{"compound": "HfPbO4", "space_group": "No. 113", "method": "r²SCAN", "atomic volume [Å^3/atom]": 13.3}
{"compound": "ErCrO4", "space_group": "I4122", "method": "r²SCAN+U and HSE06", "remark": "signs depend on the cell's orientation", "d14 [pC/N]": -2.5}
{"compound": "HfPt2Au", "space_group": "No. 123", "method": "PBEsol", "ab-plane ρ × λ [10⁻¹⁶ Ω m²]": 18.13, "ρλ along the c-axis [10⁻¹⁶ Ω m²]": 8.077}
{"compound": "As2SO6", "space_group": "P21212", "method": "r²SCAN and r²SCAN+rVV10", "remark": "signs depend on the cell's orientation", "r41 [pm/V]": -4.03, "r52 [pm/V]": -3.01, "r63 [pm/V]": -0.96}
{"compound": "RhNiAl2", "space_group": "P4/mmm", "method": "r²SCAN", "bulk resistivity at room temperature [μΩ-cm]": 9.1}
{"compound": "Ba3Sc2S6", "space_group": "No. 139", "method": "r²SCAN+rVV10", "average Bader charge of Ba [e]": 1.51, "average Bader charge of Sc [e]": 1.81, "average Bader charge of S [e]": -1.36}
{"compound": "KMgSb", "space_group": "No. 129", "method": "r²SCAN+rVV10", "Mg–Sb nearest-neighbor distance [Å]": 2.91, "K–Sb nearest-neighbor distance [Å]": 3.61}
{"compound": "Sr3Al3N5", "space_group": "No. 2", "method": "r²SCAN", "Al–N nearest-neighbor distance [Å]": 1.87, "Sr–N nearest-neighbor distance [Å]": 2.48}
{"compound": "ZnBeSi2N4", "space_group": "No. 82", "system": "beryllium-on-zinc antisite, at the chemical potential limit most favorable to the defect", "method": "r²SCAN with HSE06 band edges", "remark": "further charges may be stable; Its formation energy is below zero at every Fermi level, so either the crystal takes up this defect in bulk, or a competing phase that would limit it isn't listed", "defect formation energy at the valence band maximum (q = 0) [eV]": -0.12}
{"compound": "TaPtGe", "space_group": "No. 11", "system": "fixed VPtGe cell", "method": "HSE06", "lowest Γ-point phonon frequency excluding acoustic modes (imaginary reported as negative) [cm-1]": 92.07}
{"compound": "Ba2GeTe2S2", "space_group": "No. 11", "method": "r²SCAN+rVV10", "hole effective mass along b [m0]": 0.31, "effective mass of holes at 4° to the c-axis [m0]": 1.1, "hole effective mass at 4° from the a* axis [m0]": 1.5}
{"compound": "Rb2Pu2O5", "space_group": "P4/mmm", "method": "r²SCAN+U", "energy above the hull (EAH) [meV per atom]": 122, "crystallographic density Dx [g/cm3]": 7.23}
{"compound": "RbCuPuTeSe2", "space_group": "No. 11", "method": "r²SCAN+rVV10", "m(Cu) [μ_B]": -0.05, "m(Pu) [μ_B]": 4.44, "m(Te) [μ_B]": -0.05}
{"compound": "Li2CaHfF8", "space_group": "I-4", "system": "electrons", "method": "HSE06+SOC", "remark": "The electrons are so heavy that they may hop rather than move in bands, which the calculation assumes", "Seebeck coefficient S at T = 600 K and doping concentration 1e+18 cm⁻³ [uV/K]": -820, "Seebeck coefficient S at T = 600 K and doping concentration 1e+19 cm⁻³ [uV/K]": -622, "Seebeck coefficient S at T = 600 K and doping concentration 1e+20 cm⁻³ [uV/K]": -423, "Seebeck coefficient S at T = 600 K and doping concentration 1e+21 cm⁻³ [uV/K]": -219}
{"compound": "RaIn2P2", "space_group": "No. 194", "system": "neutral radium monovacancy, periodic cell with 30 atoms", "method": "HSE06", "remark": "doubtful: the moment doesn't fit the electron count, so bands are partly filled on this k-mesh", "calculated E_gap (HOMO-LUMO) [eV]": 0.000, "net spin magnetisation per cell [μ_B]": 1.5, "maximum site-projected spin moment [μ_B]": 0.048}
{"compound": "D022 TaAl3", "space_group": "I4/mmm", "method": "r²SCAN", "bulk resistivity at room temperature [μΩ-cm]": 25.0, "measured": "resistivity = 141.9 μΩ cm"}
{"compound": "Cs2NaNi3RhTe6", "space_group": "R-3m", "system": "temperature: 300, bands: hse06, carriers: holes, doping: 19", "method": "phonons at Γ and the response to a field (r²SCAN+rVV10)", "DC dielectric constant specified in the AMSET settings": 15.3, "effective phonon energy for polar optical scattering [meV]": 11}
{"compound": "Ni2InSbO6", "space_group": "No. 146", "method": "r²SCAN+U", "energy above the hull (EAH) [meV per atom]": 3, "crystallographic density Dx [g/cm3]": 6.73, "spin-orbit-corrected formation energy per atom [eV/atom]": -1.579}
{"compound": "cubic SiP2", "method": "r²SCAN", "per-axis rms displacement of Si atoms from equilibrium at 298 K [Å]": 0.070, "per-axis rms displacement of P atoms from equilibrium at 298 K [Å]": 0.064}
{"compound": "scheelite ScVO4", "method": "HSE06+BSE", "ground-state direct-exciton binding energy [eV]": 0.799, "E_opt (first bright exciton) [eV]": 3.563, "BSE refractive index at 589 nm": 2.409}
{"compound": "Ca2LaZn", "space_group": "No. 12", "method": "r²SCAN+rVV10", "remark": "the magnetic order is undecided", "magnetization M [μB per atom]": 0.12}
{"compound": "CrPd9Ag2", "space_group": "No. 123", "system": "alternating spin-up and spin-down (100) planes", "method": "r²SCAN", "remark": "doubtful", "magnetization M [μB per atom]": 0.00}
{"compound": "Au2SbTe2", "space_group": "No. 164", "method": "r²SCAN+rVV10", "Fermi-level DOS including spin-orbit effects [per eV per atom]": 0.55}
{"compound": "Li2MgSbS4", "space_group": "Imma", "method": "r²SCAN", "atomic volume [Å^3/atom]": 18.3}